Simulation summary

CsCl-type LuPd (Pm-3m)
functional: PBE
total magnetic moment: 0.00 μB per formula unit

orthorhombic B3Cr2 (Cmcm, No. 63)
functional: LDA
magnetic moment: 0.00 μB/formula unit

orthorhombic B4Ca2Ni3Os3 (Imm2, No. 44)
functional: PBE
total spin moment: 0.00 μB/formula unit

trigonal Be2CaSb2 (P-3m1, No. 164)
functional: r2SCAN+rVV10
magnetic moment: 0.00 μB/formula unit

cubic LuPb3 (Pm-3m, No. 221)
functional: r2SCAN
total magnetic moment: 0.00 μB per formula unit

orthorhombic Rh3Zn5 (Pnma, No. 62)
functional: r2SCAN+rVV10
total spin moment: 0.00 μB per formula unit

hexagonal LaLiTe (P63/mmc, No. 194)
functional: PBE
net moment per formula unit: 0.00 μB

orthorhombic tellurium(VI) oxide (Cmcm, No. 63)
functional: r2SCAN+rVV10
total spin moment per formula unit: 0.00 μB

orthorhombic GaH2Rb (Pnma, No. 62)
functional: r2SCAN
magnetic moment: 0.00 μB per formula unit

cubic MoTaTi2 (F-43m, No. 216)
functional: r2SCAN
total spin moment: 2.19 μB/formula unit

orthorhombic gold trifluoride (Cmcm, No. 63)
functional: r2SCAN+rVV10
net magnetic moment: 0.00 μB per formula unit

tetragonal manganese(II) metavanadate (P42/mnm, No. 136)
functional: r2SCANh
magnetic moment: 5.00 μB/formula unit

Li4MnO3 (Imm2)
functional: r2SCAN
total spin moment per formula unit: 0.00 μB

orthorhombic BaCs2F4 (Pbca, No. 61)
functional: HSE06
magnetic moment per formula unit: 0.00 μB

trigonal Ni2Pt (P-3m1, No. 164)
functional: PBE
remark: another spin order may be lower
total magnetic moment per formula unit: 1.65 μB

triclinic Ca4Cr3MoO12 (P1, No. 1)
functional: r2SCAN
remark: another spin order may be lower
net magnetic moment: 2.0 μB/formula unit

tetragonal F5Rb2Zn (P4/mmm, No. 123)
functional: r2SCAN
magnetic moment per formula unit: 0.00 μB

orthorhombic O5Sb2Si (Cmc21, No. 36)
functional: HSE06
magnetic moment: 0.00 μB per formula unit

KPaS2 (R-3m)
functional: r2SCAN+rVV10
net moment per formula unit: 0.00 μB

rhombohedral BaO8Rh4 (R-3m, No. 166)
functional: r2SCAN
total magnetic moment per formula unit: 0.04 μB

tetragonal Al3FeMn2 (P4/mmm, No. 123)
functional: PBEsol
net moment per formula unit: 4.13 μB

tetragonal InNi2Pd (P4/mmm, No. 123)
functional: r2SCAN
remark: another spin order may be lower
total magnetic moment: 0.85 μB per formula unit

monoclinic Al3BCaO7 (C2, No. 5)
functional: HSE06
total magnetic moment: 0.00 μB/formula unit

Ba3SrTe2Se2 (Pm)
functional: r2SCAN+rVV10
magnetic moment: 0.00 μB/formula unit